Calculated properties

* AuIn3Ti4 in P4/mmm, #123, with the lattice vectors of Zr4AuIn3: r²SCAN resistivity from phonons at 300 K (in the basal plane) 50.98 μΩ cm, resistivity from phonons at 300 K (along c) 89.52 μΩ cm, electrons' mean free path at 300 K 3.076 nm
* Ru2Ti3W in P4/mmm, #123: r²SCAN resistivity from phonons at 300 K (in the basal plane) 10.04 μΩ cm, resistivity from phonons at 300 K (along c) 14.61 μΩ cm, electron-phonon coupling constant λ 0.361, electrons' mean free path at 300 K 10.34 nm